DFT results

formula	space group	lab value	method	result
La2YSe4 (lanthanum yttrium selenide)	Cmcm	-	r2SCAN+rVV10	interband ε2 (0.5 eV) 13; interband ε2 (0.75 eV) 6.9; interband ε2 (1 eV) 4.1; interband ε2 (1.25 eV) 1.5; interband ε2 (1.5 eV) 1.3; interband ε2 (2 eV) 1.4
SrAg2GeS4	Ama2	SrAg2GeS4 (tetragonal): band gap = 1.73 eV; SrAg2GeS4 (tetragonal, I-42m): density = 4.688 g/cm³ (calculated from X-ray cell)	HSE06+D3	calculated least direct gap 2.21 eV; calculated band gap with spin-orbit coupling 2.09 eV; density 4.93 g/cm³; energy above competing phases -29 meV/atom